r2SCAN+U run on monoclinic Mo(S₂O₅)(SO₄) [Cc] finished: unit-cell volume (Z = 4) = 775.8 Å³
HSE run on orthorhombic TlCaHfF₇ [Cmcm] finished: cell volume (Z = 4) = 666.4 Å³, volume per atom = 16.66 Å³
r2SCAN+rVV10 run on rhombohedral Co₃NiO₈ [R3̄m] finished: unit cell volume (hexagonal axes) = 348.4 Å³, number of formula units Z = 3
GGA-PBEsol run on hexagonal CaCuSb [P6₃/mmc] finished: conventional cell volume (Z = 2) = 135.2 Å³
r²SCAN run on tetragonal Ga₂SiS [I4̄2d] finished: unit cell volume = 344.3 Å³, number of formula units Z = 4
GGA-PBEsol run on hexagonal Sc₂Hf₄Ta₃ [P6₃/mcm] finished: volume of the unit cell = 364.9 Å³, number of atoms in the cell = 18
r²SCAN run on hexagonal Ba₃RhC₃N₃ [P6₃/m] finished: unit-cell volume (20 atoms) = 432.2 Å³
PET-MAD-S 1.6 (machine-learned potential) run on monoclinic Cd₃S₂Se [P2/m] finished: conventional cell volume (Z = 2) = 253.2 Å³
PET-OMat-S (machine-learned potential) run on tetragonal LaRhAs [I4₁md] finished: volume of the unit cell (12 atoms) = 268.0 Å³
r²SCAN run on tetragonal barium metaniobate [P4/m] finished: unit cell volume = 630.5 Å³, number of formula units Z = 5, volume per atom = 14.01 Å³
r²SCAN run on monoclinic Ta₃Pt₄C [Pm] finished: conventional cell volume = 1194 Å³, number of atoms in the cell = 80
revPBE run on trigonal MgCdSn₄O₆ [P3m1] finished: cell volume = 228.3 Å³, number of formula units Z = 1